r2SCAN with spin–orbit coupling run on Na5Hf2F13 (C2/m), electrons finished: maximum power factor per unit relaxation time (PF/τ) for Seebeck magnitudes ≥ 100 μV/K at room temperature = 2.6 ×10¹⁰ W/(m K² s)
r2SCAN+rVV10 run on monoclinic KCrO3(IO3) (No. 14) finished: splitting of the top two valence bands = 0.00 eV
r2SCAN+U+rVV10 run on monoclinic AgMn5Br12 (No. 12) finished: electron effective mass m* = 5.40 m0
PBEsol+DMFT at 600 K with a fixed double counting run on LaTiBi (P4/nmm), double counting: fixed, bands: pbesol, kelvin: 600 finished: spectral weight on magnetic ions normalised to the total at the poorer edge of the DMFT energy gap, assigned 0 if there is no gap or a broad band sets it = 0.00 %
r2SCAN with HSE06 band edges run on monoclinic Cu2GeS3, native germanium interstitial (Ge_i), in the growth that favours it most (remark: further charges may be stable) finished: defect formation energy at the valence band maximum (q = 0) = 3.15 eV
r2SCAN run on tetragonal YPtAuAg (No. 119) finished: lowest zone-centre optic mode frequency (negative when imaginary) = 87.18 cm-1
PBEsol+SOC run on orthorhombic Hf3TiN4 (No. 47) finished: electronic density of states near the Fermi level (within about 0.2 eV) = 0.351 states/eV per atom
r2SCAN+rVV10 run on monoclinic RhBr3 (No. 12) finished: √⟨u_a²⟩ of Rh at 298 K = 0.091 angstrom, root-mean-square displacement of rhodium atoms along b at 298 K = 0.093 angstrom, square root of the c-axis mean-square displacement (MSD) of Rh at 298 K = 0.111 angstrom, √⟨u_a²⟩ of Br at 298 K = 0.116 angstrom, root-mean-square displacement of bromine atoms along b at 298 K = 0.117 angstrom, square root of the c-axis mean-square displacement (MSD) of Br at 298 K = 0.128 angstrom
HSE06 run on amorphous ZrSiO4, interstitial B, mean over sites (remark: this method failed its lab check; a learned potential made the glass; only 3 of 6 sites gave a value) finished: U_eff = E(q+1) + E(q−1) − 2E(q) at q = +2 = -1.06 eV
r2SCAN+rVV10 shifted to the HSE06 gap run on tetragonal Sr2CaBiP (No. 123) finished: long-wavelength refractive index = 3.48, high-frequency dielectric constant = 12.1, refractive index at 589 nm = 3.57, long-wavelength birefringence = 0.284, birefringence at 589 nm = 0.149, direct absorption onset at α = 1 μm⁻¹ = 0.45 eV
r2SCAN+U run on triclinic NiV2Te2O10 (No. 2), (101) face, outermost layer O, subsurface half a layer of Te and O finished: shift of the outer O atoms toward the vacuum, relative to the slab midplane = -0.17 angstrom
r2SCAN run on tetragonal TaRu2Pt (No. 123) finished: Ta-5d N(EF) per eV per Ta atom = 0.28, Ru-4d N(EF) per eV per Ru atom = 0.95, Pt-5d N(EF) per eV per Pt atom = 0.26
vdW-DF2 run on tetragonal LuAg2 (No. 139) finished: enthalpy of formation = -0.33 eV atom⁻¹
r2SCAN run on monoclinic K3Mg3Mn2Zn7P9 (No. 8) finished: enthalpy of formation = -0.57 eV atom⁻¹
HSE06 run on tetragonal CaCdYZn (No. 99) finished: electronic density of states near the Fermi level (within about 0.2 eV) = 0.528 states/eV per atom, Fermi velocity averaged over the Fermi surface = 5.659 10⁵ m/s
r2SCAN run on tetragonal HfNb2Sn (No. 123) finished: maximum ρλ over the transport axes = 13.9 ×10⁻¹⁶ Ω m²